Calculated properties

alpha-germanium(II) telluride, -3% biaxial strain in the (0001) plane
functional: r²SCAN
lowest optical-branch frequency at the BZ center (negative for an imaginary mode): 131.7 cm-1

antiperovskite Sc3InN in No. 221
functional: GGA-PBEsol
lowest optical-branch frequency at the BZ center (negative for an imaginary mode): 153.4 cm-1
EPC constant λ: 0.155
electron mean free path (EMFP) at 300 K: 10.91 nm

Nb3CN in R3m
functional: PET-OMat-S (machine-learned potential)
lowest optical-branch frequency at the BZ center (negative for an imaginary mode): 90.31 cm-1

hexagonal Sc2Si in No. 194
functional: GGA-PBEsol
lowest optical-branch frequency at the BZ center (negative for an imaginary mode): 146.5 cm-1

cubic caesium hexafluorosilicate (Cs2SiF6) in No. 225
functional: GGA-PBEsol
lowest optical-branch frequency at the BZ center (negative for an imaginary mode): 63.09 cm-1

antifluorite sodium monoxide
functional: GGA-PBEsol
lowest optical-branch frequency at the BZ center (negative for an imaginary mode): 239.2 cm-1
Tr(κ_L)/3 at 300 K: 8.082 W/(m·K)
lattice thermal conductivity (κ_xx + κ_yy + κ_zz)/3 at 300 K with one isotope per element: 8.083 W/(m·K)

trigonal trimagnesium diantimonide (Mg3Sb2) in No. 164, at 3 GPa
functional: LDA
lowest optical-branch frequency at the BZ center (negative for an imaginary mode): 80.90 cm-1

alpha-dilithium oxide, +0.75% shear strain between [001] and [110]
functional: WC
lowest optical-branch frequency at the BZ center (negative for an imaginary mode): 422.9 cm-1

antiperovskite Sc3InC in No. 221
functional: GGA-PBE
lowest optical-branch frequency at the BZ center (negative for an imaginary mode): 135.3 cm-1

MgZnO2 in R3m
functional: GGA-PBEsol
lowest optical-branch frequency at the BZ center (negative for an imaginary mode): 115.0 cm-1

trigonal MoVC in No. 156
functional: r²SCAN
lowest optical-branch frequency at the BZ center (negative for an imaginary mode): 217.6 cm-1
300 K lattice-scattering resistivity in the basal plane: 14.06 μΩ cm
300 K lattice-scattering resistivity along c: 10.35 μΩ cm
EPC constant λ: 0.341
electron mean free path (EMFP) at 300 K: 7.845 nm

wurtzite ZnS in P63mc, -1% uniaxial strain along [0001]
functional: GGA-PBEsol
lowest optical-branch frequency at the BZ center (negative for an imaginary mode): 67.30 cm-1
Tr(κ_L)/3 at 300 K: 41.26 W/(m·K)
κ_L perpendicular to c at 300 K: 41.14 W/(m·K)
lattice thermal conductivity parallel to c (300 K): 41.51 W/(m·K)
lattice thermal conductivity (κ_xx + κ_yy + κ_zz)/3 at 300 K with one isotope per element: 47.32 W/(m·K)
measured: ZnS (cubic, F-43m): thermal conductivity 27 W/(m K) (single crystal, undoped); unstrained ZnS (sphalerite, F-43m): thermal conductivity 26.6 W/(m K) (single crystal, 273 K); unstrained ZnS (wurtzite, P63mc): thermal conductivity 27 W/(m K) (in the basal plane)

rock-salt NaBr in Fm-3m, -1.5% biaxial strain in the (110) plane
functional: GGA-PBEsol
lowest optical-branch frequency at the BZ center (negative for an imaginary mode): 135.7 cm-1

cubic ordered Cd0.75Zn0.25Se in No. 215
functional: Stillinger-Weber (force field)
lowest optical-branch frequency at the BZ center (negative for an imaginary mode): 103.7 cm-1

Al4P3As in P-4m2
functional: GFN1-xTB (tight binding)
lowest optical-branch frequency at the BZ center (negative for an imaginary mode): 75.59 cm-1

cubic NiCu2Al in No. 216
functional: GGA-PBEsol
lowest optical-branch frequency at the BZ center (negative for an imaginary mode): 174.7 cm-1

orthorhombic WTaCSi in No. 25
functional: PET-OMat-S (machine-learned potential)
lowest optical-branch frequency at the BZ center (negative for an imaginary mode): 107.3 cm-1

rhombohedral ordered Li0.8Na0.2F in No. 166
functional: PET-MAD-S 1.6 (machine-learned potential)
lowest optical-branch frequency at the BZ center (negative for an imaginary mode): 99.92 cm-1

Al5PAs4 in R3m
functional: PET-OMat-S (machine-learned potential)
lowest optical-branch frequency at the BZ center (negative for an imaginary mode): 53.03 cm-1

alpha-cristobalite SiO2 in P41212
functional: PET-OMAD-S (machine-learned potential)
lowest optical-branch frequency at the BZ center (negative for an imaginary mode): 38.68 cm-1

trigonal Zr2HfN3 in No. 164
functional: MACE-MPA-0 (machine-learned potential)
lowest optical-branch frequency at the BZ center (negative for an imaginary mode): 94.73 cm-1

tetragonal TaHfC2 in No. 123
functional: MACE-MPA-0 (machine-learned potential)
lowest optical-branch frequency at the BZ center (negative for an imaginary mode): 140.0 cm-1

rhombohedral ordered AlSe0.5S0.5 in No. 160
functional: PET-OMAD-S+D3(BJ) (machine-learned potential)
lowest optical-branch frequency at the BZ center (negative for an imaginary mode): 70.54 cm-1
Tr(κ_L)/3 at 300 K: 14.10 W/(m·K)
κ_L perpendicular to c at 300 K: 19.82 W/(m·K)
lattice thermal conductivity parallel to c (300 K): 2.654 W/(m·K)
lattice thermal conductivity (κ_xx + κ_yy + κ_zz)/3 at 300 K with one isotope per element: 14.74 W/(m·K)

spinel CdAl2O4 in Fd-3m
functional: GGA-PBEsol
lowest optical-branch frequency at the BZ center (negative for an imaginary mode): 136.5 cm-1
Tr(κ_L)/3 at 300 K: 11.43 W/(m·K)
lattice thermal conductivity (κ_xx + κ_yy + κ_zz)/3 at 300 K with one isotope per element: 11.56 W/(m·K)